r2SCAN with HSE06 band edges predicts that Mo on V's site in Zn4V2O9 (space group P21) (site 2a at 0.04 0.7 0.56) (remark: further charges may be stable) has a (+1/0) defect level above the top of the valence band of 3.09 eV and a (+1/0) defect level below the bottom of the conduction band of 0.90 eV.
r²SCAN predicts that VNbP (space group Pnma) has a centroid of the Nb-projected phonon DOS of 174 cm^-1, a centroid of the V-projected phonon DOS of 257 cm^-1 and a centroid of the P-projected phonon DOS of 348 cm^-1.
r²SCAN gives Al9Rh2Sc3 (space group Immm) an ε′(633 nm) of 1.2 and an imaginary part of the dielectric function at 633 nm of 22.
HSE06 predicts that an Al7BN8(010) slab (space group Cm) (terminated by Al3BN4 over N, from the bulk band edges) has a conduction band minimum below the vacuum level of 1.67 eV.
PET-MAD-S 1.6 (machine-learned potential) predicts that ZnTi2N (space group P6_3/mmc) has a lowest q = 0 optical phonon frequency ν_opt (minus sign if imaginary) of 80.50 cm^-1.
r2SCAN+D3 gives amorphous Ge0.38Te0.087S0.533 (remark: a learned potential made the glass) an energy of formation (E_form) of -0.216 eV/atom.
r²SCAN predicts that AgHf3 (space group Pm-3n) has a calculated E_gap of 0.00 eV.
r2SCAN + spin-orbit coupling gives MnMgLa2O6 (space group R-3) a magnetic anisotropy energy density of 0.035 MJ/m³ and a magnetic anisotropy ΔE of 0.025 meV per magnetic atom.